KScNb2O6 (Amm2) | DFT (PBE) | unit cell volume (Z = 2): 263.9 Å³ | volume per atom: 13.20 Å³